Computed values

We ran r2SCAN+rVV10 on a Sb(0001) coating on LiCl(110) (remark: this method failed a lab check: a work of adhesion's change between two substrates) and found that its work of separation is 0.23 J/m², its work of adhesion (at most twice the metal's surface energy) is 0.23 J/m² and its contact angle is 103 degrees.
When the Ag-Cu-Pt compound Ag3Cu3Pt (space group Cmcm, #63) ((100)-plane biaxial strain: -0.5%) is calculated with EAM (force field), the volume is 14.3 Å³/atom.
We ran r2SCAN on the V-Ni-Pt compound VNi2Pt2 (space group C2/m, #12) and found that its permittivity at 633 nm (ε1) is -9.3 and its permittivity at 633 nm (ε2) is 40.
When the strontium gallium iridium oxide Sr2GaIrO6 (space group P2_1/c, #14) is calculated with r2SCAN, the sizes of spin moments (with spin-orbit coupling, Ir) is 0.66 μB.
We ran r2SCAN on the Y-Co-Zn compound YCoZn (space group C2/m, #12) and found that its Curie Weiss temperature is 796 K.
We ran r2SCAN on the Sc-Ru compound Sc3Ru2 (space group I4/mmm, #139) and found that its mean Bader charge (Sc) is 1.37 e and its mean Bader charge (Ru) is -2.06 e.
We ran HLE16 on Pt on the W site (next to 6 Se) in W3MoSe3Te5 (space group P3m1, #156) (1 in every 9 substituted) (remark: doubtful: the moment doesn't fit the electron count, so bands are partly filled on this k-mesh) and found that its net spin moment of the cell is 2.102 μB and its largest spin moment on one atom is 1.286 μB.
When Sr3NiRhO6 (space group R-3c) is calculated with HSE06, the hole mass in the heaviest direction is 3.2 m_e, the hole density of states mass is 1.4 m_e and the effective density of valence states at 300 K is 4.2e+19 per cm³.
When MnFe (space group P6mm) is calculated with MACE-MPA-0 (machine-learned potential), the formation energy is 0.11 eV/atom.
When the potassium lithium titanium sulfide K2Li2TiS4 (space group P4_2/mcm, #132) is calculated with r2SCAN, the electron mass (in the ab plane) is 2.7 m_e and the electron mass (along c) is 2.1 m_e.
When the thallium cerium neodymium sulfide Tl2CeNdS4 (space group P2/m, #10) is calculated with r2SCAN+rVV10 (remark: 4f levels left out), the energy above hull is 0.0 meV/atom, the density is 6.11 g/cm³ and the net moment without the 4f moments of Nd is 0.00 μB per formula unit.
We ran r2SCAN on the W-Ru-Be compound WRu2Be (space group Fm-3m, #225) and found that its interband ε2 (0.5 eV) is 4.9, its interband ε2 (0.75 eV) is 9.8, its interband ε2 (1 eV) is 18, its interband ε2 (1.25 eV) is 15, its interband ε2 (1.5 eV) is 17 and its interband ε2 (2 eV) is 25.
When MgRuSn4 (space group I4/mcm) is calculated with HSE06 + spin-orbit coupling, the undoped Seebeck coefficient (a, 300 K) is -16 μV/K, the undoped Seebeck coefficient (a, 600 K) is -23 μV/K, the undoped Seebeck coefficient (a, 900 K) is -26 μV/K, the undoped Seebeck coefficient (c, 300 K) is 15 μV/K, the undoped Seebeck coefficient (c, 600 K) is 13 μV/K and the undoped Seebeck coefficient (c, 900 K) is 11 μV/K.
When Pb(SeH)Br (space group C2/m, #12) is calculated with r2SCAN+rVV10, the electrons per atom (filled shells, Pb 6s) is 2.0, the band centre from the valence band top (filled shells, Pb 6s) is -7.05 eV, the electrons per atom (filled shells, Pb 6p) is 1.5, the electrons per atom (filled shells, H 1s) is 0.6, the band centre from the valence band top (filled shells, H 1s) is -4.46 eV and the electrons per atom (filled shells, Se 4p) is 4.4.
When the cobalt zirconium nitride CoZr6N4 (space group Cmcm, #63) is calculated with r2SCAN, the elastic constant (C44) is 110 GPa, the elastic constant (C55) is 131 GPa and the elastic constant (C66) is 142 GPa.
When FeBPO4(OH)2 (space group P3221) is calculated with r2SCAN+U, the energy above hull is 0.0 meV/atom and the density is 3.13 g/cm³.